SrPt2Hg3 in P6/mmm
functional: PBEsol
lowest optical phonon at the zone centre (negative if imaginary): 20.22 cm⁻¹

FePSe in #14
functional: r²SCAN
vibrational free energy (50 K): 51 meV/atom
vibrational free energy (100 K): 50 meV/atom
vibrational free energy (200 K): 41 meV/atom
vibrational free energy (298 K): 23 meV/atom
vibrational free energy (600 K): -71 meV/atom
vibrational free energy (1000 K): -254 meV/atom

CaAl2As2O7 in #155
functional: r²SCAN
electrons per atom (filled shells, Al 3p): 0.7
band centre from the valence band top (filled shells, Al 3p): -3.70 eV
electrons per atom (filled shells, As 4s): 1.3
band centre from the valence band top (filled shells, As 4s): -6.63 eV
electrons per atom (filled shells, As 4p): 1.7
band centre from the valence band top (filled shells, As 4p): -3.64 eV

I41/amd YSi2(001) on Fm-3m CaSe(100)
functional: r2SCAN+rVV10
shortest distance across: 2.80 Å
interface dipole: 0.896 eV

WTi2Si3 in #38
functional: PBEsol
formation energy: -0.44 eV per atom

Pt2MnIn in #139
functional: r²SCAN
mean Bader basin volume (Pt): 19.8 Å³
mean Bader basin volume (Mn): 10.8 Å³
mean Bader basin volume (In): 14.1 Å³

Rh4Sn3P in #6
functional: r²SCAN
nearest neighbours (Rh–P): 2.32 Å
nearest neighbours (Rh–Sn): 2.56 Å

CoSe, sheet, two layers, turned 180°, Se over Co
functional: r2SCAN+rVV10
density of states within about 0.2 eV of the Fermi level: 0.826 states/eV per atom
binding energy of the two layers: 0.364 J/m²

Ca5CuPb3 in #193, wavelength: 555, thickness: 200
functional: PBEsol
yellowness b*: 3
chroma C*: 3
share of sunlight that a flat surface absorbs: 42 %
transmittance of daylight through a film 200 nm thick: 0.00 %
width of the hyperbolic range of photon energy: 0.00 eV
contrast of the reflectance between polarisations at 555 nm: 9 points

Rb2AgH3 in #69
functional: r²SCAN
r2SCAN gap without the coupling: 1.68 eV

LiCeTiO4 in #129
functional: r2SCAN+U
energy above hull: 30 meV/atom
density: 5.05 g/cm³

RbTl2NbSe4 in #121
functional: r2SCANh
computed band gap: 2.83 eV

(NH4)3(HSO4)(SO4) in #5
functional: r2SCAN+rVV10
electrons per atom (filled shells, O 2p): 4.9
band centre from the valence band top (filled shells, O 2p): -2.78 eV

K2TlInI4 in P2/m
functional: r2SCAN+rVV10
formation energy: -1.13 eV per atom

Mn4NiSi5 in #19
functional: r²SCAN
formation energy: -0.34 eV per atom

CsRb2OCl in #38
functional: r2SCAN+rVV10
electrons per atom (filled shells, Cs 5p): 5.9
band centre from the valence band top (filled shells, Cs 5p): -9.35 eV
electrons per atom (filled shells, Rb 4p): 6.0
band centre from the valence band top (filled shells, Rb 4p): -11.89 eV
electrons per atom (filled shells, O 2p): 5.4
band centre from the valence band top (filled shells, O 2p): -0.69 eV